DFT results

At the r²SCAN+rVV10 level, Tl2Nb3S6 (space group R32) shows a total magnetic moment per formula unit of 0.00 μB.
According to DFT-PBE, FeCoHfSi2 (space group Pbcm) has a total magnetic moment of 0.00 μB per formula unit.
At the AM05 level, Sr2Na2NiO2Se2 (space group I4/mmm) (remark: another spin order may be lower) shows a net magnetisation per formula unit of 0.84 μ_B.
At the DFT-r2SCAN level, ScRu2Si2 (space group Pbcm) shows a magnetic moment per formula unit of 0.00 μB.
According to DFT-r2SCAN, NpTaO5 (space group C2/c) has a net magnetisation of 0.00 μB per formula unit.
According to DFT-HSE06, BiCuSe2 (space group R-3m) has a net moment per formula unit of 0.00 μB.
According to r²SCAN+rVV10, anatase-type stannic oxide has a total magnetic moment of 0.00 μB/formula unit.
At the DFT-r2SCAN level, bixbyite lanthana shows a net magnetic moment of 0.00 μB per formula unit.
According to r²SCAN+rVV10, 1T-vanadium dichloride (remark: in its own antiferromagnetic order) has a net magnetisation per formula unit of 0.00 μ_B.
According to r²SCAN+U, CsCe2Br7 (space group Pnma) has a total spin moment of 2.0 μB/formula unit.
At the DFT-r2SCAN level, MgPdZn2 (space group Fm-3m) shows a net magnetisation of 0.00 μB per formula unit.
According to DFT-r2SCAN, Ti3Si2N6 (space group R-3m) has a magnetic moment per formula unit of 0.00 μB.
At the r²SCAN+rVV10 level, MnPtNi4 (space group P2/m) (remark: another spin order may be lower) shows a net magnetic moment of 6.96 μB per formula unit.
At the DFT-r2SCAN level, Cu2SnO3 (space group Cmc21) shows a magnetic moment per formula unit of 0.00 μB.
At the rMS-RPBEl level, Ti4NbCo5 (space group P4/mmm) (remark: doubtful) shows a total spin moment of 3.85 μB per formula unit.
According to DFT-HSE06, Cu2Al2Se3S (space group C2) has a net moment of 0.00 μB/formula unit.
According to PBEsol+SOC, TlMnF6 (space group R-3) (remark: another spin order may be lower) has a total magnetic moment of 3.17 μB/formula unit.
At the DFT-r2SCAN level, AlNb3O6 (space group C2/m) shows a total spin moment of 0.00 μB/formula unit.
At the r²SCAN+U+rVV10 level, Fe(OH)Br (space group C2/m) shows a net magnetisation per formula unit of 0.00 μ_B.
At the r²SCAN+rVV10 level, NaTlTa2O7 (space group Imma) shows a magnetic moment per formula unit of 0.00 μB.
According to r²SCAN+U, Mg6VO8 (space group Fm-3m) (remark: the magnetic order is undecided) has a magnetic moment of 1.00 μB/formula unit.
According to DFT-PBE, K8Au7 (space group Pm-3m) has a net magnetisation of 0.00 μB per formula unit.
According to HISS, Mo2TiVO8 (space group Cmmm) (remark: not the ground state) has a total spin moment of 3.0 μB per formula unit.
According to DFT-r2SCAN, CaThGe3 (space group Immm) has a magnetic moment of 0.00 μB per formula unit.